First-principles data

crystal, symmetry, functional, result
Zn2Ag4Zr3, "Cccm, orthorhombic", "r2SCAN+rVV10, harmonic", "maximum phonon frequency (r2SCAN) 237 cm^-1; S_vib(298 K, r2SCAN) 331.2 J/(mol K); r2SCAN imaginary soft-mode frequency (most negative value, 0 if none) 0 cm^-1; square root of the one-axis MSD of zinc atoms at 0 K from vdW-corrected r²SCAN 0.0446 Å; average vibrational frequency of Zn (r2SCAN) 145 cm^-1; mean force constant of Zn (r2SCAN) 88 N/m"
Mo2BC, Cmcm, "r2SCAN, harmonic, at constant volume", harmonic heat capacity CV at 298 K (r2SCAN) 72.8 J/(mol K)